Computed values

Within PBEsol, PtAu₃ in C2/m, #12 is found to have a volume of the conventional unit cell of 131.7 Å³ and a number of atoms in the cell of 8. trirutile cobalt antimonate was studied in PBEsol, where its volume of the unit cell equals 203.6 Å³ and its number of formula units Z equals 2. Within PBEsol, KRbAl₂As₂O in P1̄, #2 is found to have a cell volume of 322.3 Å³ and a number of formula units Z of 2. Within PBE, Pb2ZrTiO6 in Amm2 is found to have a unit-cell volume of 287.0 Å³ and a number of atoms in the cell of 20. SnGeC in P1̄, #2 was studied in r2SCAN, where its volume of the unit cell equals 1603 Å³, its number of formula units Z equals 24 and its volume per atom equals 22.26 Å³. Within r2SCAN+rVV10, BSe in P63/mmc is found to have a unit cell volume (Z = 2) of 53.27 Å³. Within PBE, MnHgSe₂ in R3m, #160 (remark: not the ground state) is found to have a unit cell volume (hexagonal axes) of 336.0 Å³ and a number of formula units Z of 3. Ta in Im-3m was studied in PBE, where its unit cell volume (2 atoms) equals 36.51 Å³. CsSr₂O₆I in R3, #146 was studied in r2SCAN, where its unit cell volume (hexagonal axes, 30 atoms) equals 540.6 Å³. Sr₂MgPd₃Sb₄ in P4̄m2, #115 was studied in r2SCAN, where its cell volume V equals 242.7 Å³ and its number of atoms in the cell equals 10. Within r2SCAN, moissanite-6H (silicon carbide) is found to have a unit cell volume (Z = 6) of 124.0 Å³. Gd₂HfTaN₄ in P2/m, #10 was studied in PBE, where its unit cell volume equals 103.2 Å³ and its number of formula units Z equals 1.